DFT results

Sc6WO12 [R-3, #148], migration of the Sc vacancy, ion charge: 3, path: the easiest
functional: HSE06 on a learned potential's paths
E_m: 2.21 eV

paramontroseite VO2 [Pnma, #62], migration of the O vacancy, path: the easiest
functional: r²SCAN+U on a learned potential's paths
E_m: 0.30 eV

cuprite Cu2O, H interstitial migration, 1+ charge state
functional: RPA+ on HSE06's orbitals
remark: this method missed its lab check
activation energy for 3D migration: 0.21 eV

ZnTe, In interstitial migration, 3+ charge state
functional: RPA+ on r²SCAN's orbitals
remark: In r2SCAN a form with the displaced host atom further from the guest, or the host further rearranged, lies up to 0.9 eV below the lowest compact form; this method missed its lab check
activation energy for 3D migration: 0.64 eV

hexagonal La2O3 [P-3m1, #164], N interstitial migration, 3+ charge state
functional: hybrid DFT (HSE06)
E_m in the (0 0 1) plane: 0.49 eV

BAs [F-43m], K migration by the interstitial mechanism, zinc-blende, charge +1
functional: DFT (r2SCAN)
migration barrier for 3D diffusion: 1.27 eV

GaN, Ga migration by the vacancy mechanism, wurtzite, charge -3
functional: RPA+ on HSE06's orbitals
remark: not checked against measurements
migration energy for a nearest-neighbour jump of 3.18 Å: 2.26 eV

α-quartz GeO2 [P3_121, #152], La interstitial migration, 3+ charge state
functional: hybrid DFT (HSE06)
migration energy along [0 0 1]: 0.50 eV

LaV3O9 [P2_1/m, #11], La interstitial migration, ion charge: 3, path: the easiest
functional: r²SCAN on a learned potential's paths
E_m: 2.17 eV

InP, V_{P}-mediated N_{P} diffusion, 1- charge state
functional: DFT (r2SCAN)
migration barrier for 3D diffusion: 1.99 eV
highest saddle-point energy for solute jumps: 1.99 eV

ZnO, Ca migration by the vacancy mechanism, wurtzite, on Zn's site, paired with a vacancy of Zn, charge -2
functional: hybrid DFT (HSE06)
remark: this method missed its lab check
E_m in the (0 0 1) plane: 1.22 eV

PdAl [P213], Al migration by the interstitial mechanism, path: the easiest
functional: r²SCAN on a learned potential's paths
E_m: 0.12 eV

zircon-type ZrSiO4 [I4_1/amd, #141], Mo interstitial migration, 2+ charge state, unpaired electrons: 2
functional: DFT (r2SCAN)
migration energy along [0 0 1]: 1.11 eV
activation barrier for 3D migration (upper bound): 3.69 eV

corundum Al2O3, H interstitial migration, 1+ charge state
functional: hybrid DFT (HSE06)
remark: this method missed its lab check
activation energy for 3D migration: 0.87 eV

Mg2C3 [C2/m], Mg migration by the interstitial mechanism, charge: 2, path: the easiest
functional: HSE06 on a learned potential's paths
E_m: 0.44 eV